Within DFT-r2SCAN, orthorhombic HfTi₂Al (Cmcm) is found to have a cell volume of 285.3 Å³ and a number of formula units Z of 4.
Within DFT-r2SCAN, Na5TlCo2Hf2V6O24 (C2) is found to have a volume of the conventional unit cell (80 atoms) of 1055 Å³.
Within rVV10, rhombohedral KBO₂ (R3̄c) is found to have a volume of the unit cell (hexagonal axes) of 1014 Å³ and a number of atoms in the cell of 72.
Within PET-MAD-S 1.6 (machine-learned potential), Zr6N6TeS2 (P-31m) is found to have a unit cell volume of 230.5 Å³ and a number of formula units Z of 1.
monoclinic IrPt₂PdSi₄ (Pm) was studied in DFT-PBEsol, where its cell volume V (Z = 1) equals 116.7 Å³.
Within DFT-HSE06, PbSi4C3Ge2 (Cm) is found to have a volume of the conventional unit cell (Z = 2) of 304.5 Å³.
Within r2SCAN+U, monoclinic Tl₂W₃MoO₁₂ (C2/m) is found to have a volume of the conventional unit cell of 551.2 Å³ and a number of formula units Z of 2.
Cs2Te (Pnma) was studied in r2SCAN+rVV10, where its cell volume equals 583.2 Å³ and its number of atoms in the cell equals 12.
cubic Ca₃AlO (Pm3̄m) was studied in DFT-r2SCAN, where its cell volume (Z = 1) equals 112.1 Å³.
Within MACE-MPA-0 (machine-learned potential), tetragonal La₄Sc₂O (I4/mmm) is found to have a unit cell volume of 423.6 Å³ and a number of formula units Z of 2.
Within PBE+U, Gd2RuAg3 (P63/mmc) is found to have a volume of the unit cell of 250.2 Å³ and a number of formula units Z of 2.
monoclinic Sr₂Ir₂Si₂B (C2/m) was studied in DFT-r2SCAN, where its cell volume V equals 285.7 Å³ and its number of formula units Z equals 2.
tetragonal ordered Cd₀.₇₅Hg₀.₂₅Se (I4̄2m) was studied in DFT-r2SCAN, where its cell volume V equals 464.3 Å³, its number of atoms in the cell equals 16 and its volume per atom equals 29.02 Å³.
Within r2SCAN+rVV10, orthorhombic K₂NaScAs₂ (Ibam) is found to have a volume of the conventional unit cell of 693.8 Å³ and a number of atoms in the cell of 24.
cubic FeCo₈Se₈ (Fm3̄m) was studied in DFT-PBE, where its cell volume V (Z = 4) equals 1097 Å³ and its volume per atom equals 16.13 Å³.
Within DFT-r2SCAN, orthorhombic Ba₃Ag (Immm) is found to have a volume of the unit cell of 392.7 Å³ and a number of atoms in the cell of 8.